First-principles data

Calculations on Hf₃CSb in Cmcm, orthorhombic with DFT (r2SCAN) yield an enthalpy of formation of -0.79 eV/atom.
Calculations on Li₈Mn₂Fe₂O₁₁ in P1, triclinic with r2SCAN+U yield an enthalpy of formation of -2.03 eV/atom.
Calculations on AgCd2GaS4 in I-42m with DFT-PBEsol yield an enthalpy of formation of -0.59 eV/atom.
Calculations on VCuAl2 in P4/mmm with DFT (r2SCAN) yield an enthalpy of formation of -0.31 eV/atom.
With rVV10, we obtain for Ba₄Mg₄CuAg₃ in I4mm, tetragonal (remark: doubtful: it includes the strain energy of another functional's geometry) an enthalpy of formation of -0.19 eV/atom.
Calculations on Na3SbF6 in P21/c with DFT (r2SCAN) yield an enthalpy of formation of -2.72 eV/atom.
Calculations on CaY₂Te₃ in Immm, orthorhombic with r2SCAN+rVV10 yield an enthalpy of formation of -1.66 eV/atom.
Calculations on C₂₆H₃₁NO₃ in P1, triclinic with r2SCAN+rVV10 yield an enthalpy of formation of -0.17 eV/atom.
With DFT (r2SCAN), we obtain for CaInF₃ in R3m, rhombohedral an enthalpy of formation of -3.19 eV/atom.
With PET-OMat-S (machine-learned potential), we obtain for CsCu₃S₂ in C2/m, monoclinic an enthalpy of formation of -0.46 eV/atom.
With DFT (r2SCAN), we obtain for Y₂CuHfO₆ in P2₁/c, monoclinic an enthalpy of formation of -3.21 eV/atom.
Calculations on ZnCdSb8 in P-1 with PET-MAD-S 1.6 (machine-learned potential) yield an enthalpy of formation of 0.04 eV/atom.
Calculations on BaCu2Si in R-3m with DFT (LDA) yield an enthalpy of formation of -0.30 eV/atom.
Calculations on Lu₆Zn₂₃ in Fm3̄m, cubic with DFT (r2SCAN) yield an enthalpy of formation of -0.32 eV/atom.
With DFT (r2SCAN), we obtain for RuCuZn in P4/nmm, tetragonal an enthalpy of formation of -0.07 eV/atom.
With DFT (r2SCAN), we obtain for Y₄Ru₂Rh in R3̄m, rhombohedral an enthalpy of formation of -0.42 eV/atom.